Computed values

the (112̄0) cesium hexafluorobromate surface (space group R3̄, no. 148) (F-terminated, with F and F beneath) was studied in r2SCAN, where its vertical relaxation of surface fluorine (negative towards the centre of the slab) equals -0.01 angstrom. intermetallic ZrNi₄Sn (space group F4̄3m, no. 216) was studied in LDA, where its computed energy gap equals 0.0 eV. Within r²SCAN+rVV10, BaHgSiS₄ (space group Ama2, no. 40) is found to have an energy above the convex hull of 0.0 meV per atom, an E_coh per atom of 4.07 eV per atom, a calculated density of 4.55 g/cm^3 and an energy of formation including the spin-orbit interaction of -1.204 eV per atom. Within r2SCAN, intermetallic ScTaFe₄ (space group F4̄3m, no. 216) is found to have an average volume per atom of 14 Å^3/atom. Within r²SCAN+D3(BJ), ordered Cs₂Se₀.₅Te₀.₅ (space group R3̄m, no. 166) is found to have a heat of formation of -1.3 eV per atom. Within r2SCAN, CsMgH₃ (cesium magnesium hydride) (space group R3̄m, no. 166) is found to have an orientationally averaged electronic relative permittivity ε_r,∞ of 3.372, a static refractive index n(0) averaged over directions of 1.836 and a n_e − n_o of -0.001. Within r2SCAN, the (1 0 0) orthorhombic MnFeP surface (Mn-terminated, with Fe beneath) is found to have a magnetic moment within the atomic spheres of the uppermost Mn atoms of 3.43 μ_B and a magnetic moment within the atomic spheres of the uppermost Fe atoms of 2.04 μ_B. intermetallic RuCo₃NiAg₃ (space group P1, no. 1) (P1 site ordering, fraction of unlike pairs = 40%) was studied in PBEsol, where its mean density of states in a window of roughly ±0.4 eV centred on E_F equals 1.022 states/eV per atom, its spin polarisation near the Fermi level equals -47.09 % and its largest single-site spin moment (m_max) equals 1.784 μ_B. intermetallic Pd₄AgAu₃ (space group P2/m, no. 10) was studied in r2SCAN, where its 44 component of the elastic stiffness tensor in Voigt notation equals 62.6 GPa, its 55 component of the elastic stiffness tensor in Voigt notation equals 63.0 GPa, its 66 component of the elastic stiffness tensor in Voigt notation equals 26.6 GPa, its 15 component of the elastic stiffness tensor in Voigt notation equals 0.0 GPa, its 25 component of the elastic stiffness tensor in Voigt notation equals -0.3 GPa and its 35 component of the elastic stiffness tensor in Voigt notation equals -3.6 GPa. Within r²SCAN+rVV10, AgP₁₅ (silver phosphide) (space group P1̄, no. 2) is found to have a mean phonon frequency ⟨ω⟩ for Ag atoms of 74 cm⁻¹ and a mean phonon frequency ⟨ω⟩ for P atoms of 296 cm⁻¹. intermetallic Ag₄Au₃In (space group C2/m, no. 12) was studied in r2SCAN, where its main component V_zz of the EFG tensor at In equals -2.22 ×10²¹ V/m², its (V_xx − V_yy)/V_zz at the In site equals 0.63, its magnitude of the In quadrupole coupling constant equals 41.5 MHz and its In NQR frequency ν_NQR (highest line) equals 6.68 MHz. A vanadium atom occupying a molybdenum lattice site in Y₂MoO₃(SeO₃)₃ (space group P1̄, no. 2) was studied in r²SCAN with HSE06 band edges, where its ZPL of the conduction-band-to-defect transition (initial charge state 0) equals 2.92 eV, its lattice relaxation energy for electron capture by the 0 charge state equals 0.95 eV, its average phonon energy for electron capture in charge state 0 equals 65 meV, its Huang–Rhys factor S (lower bound, electron capture, q = 0) equals 14.7, its classical barrier for nonradiative electron capture in the 0 charge state equals 1.02 eV and its luminescence peak if a centre of charge 0 captures an electron radiatively equals 1.97 eV. HfSTe (space group R3̄m, no. 166) was studied in r²SCAN+D3(BJ), where its average volume per atom equals 27 Å^3/atom. Within HISS, the (1 1 1) intermetallic Ti₃Ga surface (space group Pm3̄m, no. 221) (6.9 Å slab) is found to have a mean density of states in a window of roughly ±0.2 eV centred on E_F of 1.006 states/eV per atom. melt-quenched amorphous (SiO₂)₀.₈(TiO₂)₀.₂ was studied in r²SCAN+rVV10 (remark: a learned potential made the glass; the cells have voids; this method failed its lab check; its conductivities tend to be low), where its Allen–Feldman thermal conductivity κ_AF at T = 600 K equals 1.10 W/(m·K). CsErW₂O₈ (cesium erbium tungsten oxide) (space group C2/c, no. 15) was studied in r2SCAN, where its single-particle level of the hole polaron measured from the VBM equals 1.61 eV and its stabilisation energy of the self-trapped hole relative to the delocalised hole equals 0.533 eV.